Calculated properties

Task: estimate the r²SCAN result for CaCu3Co4O12 (calcium copper cobalt oxide) [Im-3].
Answer: volume of the conventional unit cell 352.0 Å³ and number of formula units Z 2

Task: estimate the PET-OMat-S (machine-learned potential) result for intermetallic Ni7Al2 [P-3m1].
Answer: volume of the unit cell 101.1 Å³ and number of atoms in the cell 9

Q: What does MACE-MPA-0 (machine-learned potential) give for CeNi2GaAs (cerium nickel gallium arsenide) [I4mm]?
A: The conventional cell volume (Z = 2) is 167.4 Å³.

Q: What does r²SCAN give for AgAuCuSbTe4 [P222]?
A: The unit cell volume (8 atoms) is 218.6 Å³.